Formula	Space group	System	Method	Median free path (heat carriers) [nm]	Median speed (heat carriers) [km/s]	Median lifetime (heat carriers) [ps]
In2Se5	I4/m, #87	at 600 kelvin	r²SCAN+rVV10	20	1.7	10
CaIn2Te4	I422, #97	at 300 kelvin	r²SCAN+rVV10	5.1	1.5	3.5
BaAg2ZrS4	I222	at 300 K	r²SCAN+rVV10	6.7	1.5	4.5
Y2GeO5	C2/c	at 300 K	r2SCAN	22	2.8	6.9
La2O5Pd2	P4_2/m, #84	at 600 kelvin	r2SCAN	31	2.7	8.6
Be2P4SiSn	I-4, #82	at 300 kelvin	r2SCAN	510	3.6	120
KNaSmTaO5	P4/nmm	at 300 K	r2SCAN	28	2.3	11
FePS	P2_1/c, #14	at 300 kelvin	r2SCAN	77	4.4	20
zinc blende MnSe	-	at 300 kelvin	r2SCAN	170	2.0	77
BCeS3	Pna2_1, #33	at 600 kelvin	r2SCAN	12	2.5	4.0
CrO6PrTe	P-31c, #163	at 300 kelvin	r²SCAN+U	23	2.8	8.9
NiPt2Se6	C2/m	at 300 K	r²SCAN+rVV10	130	2.4	44
CrIrO6Sn	P4_2nm, #102	at 300 kelvin	r²SCAN+U	140	3.6	33
isoferroplatinum (FePt3)	-	at 600 kelvin	r2SCAN	6.4	1.9	2.9
Ba5SeTe4	Immm, #71	at 600 kelvin	r²SCAN+rVV10	13	1.5	7.3
Ag3VSe4	P-43m	at 300 K	r²SCAN+rVV10	36	1.3	23
C6FLi3N6O6Sr2	P6_3/m, #176	at 600 kelvin	r2SCAN	5.0	2.6	1.6
La6O12Sb4Te3	Fd-3m, #227	at 300 kelvin	r2SCAN	100	2.2	29
BaBiO6Sb	P-31c, #163	at 600 kelvin	r2SCAN	12	2.2	5.7
HfO2	Pbca, #61	at 600 kelvin	r2SCAN	16	2.9	5.2
N6Sr3UZr2	C2/m, #12	at 300 kelvin	r2SCAN	41	3.2	12
Gd4Hf3O12	P-1	at 600 K	r2SCAN	33	2.8	8.6
Ta2NiRuSn2	I-42d	at 600 K	r2SCAN	45	2.6	14
Ca2ClO4V	Pbcm, #57	at 300 kelvin	r2SCAN	6.1	2.5	2.5
MnO5PV	P-1, #2	at 600 kelvin	r²SCAN+U	17	3.2	4.8
chalcopyrite CdSb2Si	-	at 600 kelvin	r²SCAN+rVV10	76	1.9	29
Cs3AlTe3	P21/c	at 300 K	r²SCAN+rVV10	6.9	1.0	5.3
Ho2O6S	C2/c, #15	at 300 kelvin	r2SCAN	10	2.2	5.1
AlCe3S7Zn	P6_3, #173	at 300 kelvin	r2SCAN	31	2.3	12
SrFe3(P2O7)2	P21/c	at 300 K	r²SCAN+U	26	3.1	7.3
Cu2F5	C2/c, #15	at 300 kelvin	r2SCAN	19	2.7	6.3
Gd2MoO12Se3	P-1, #2	at 600 kelvin	r2SCAN	20	2.6	6.7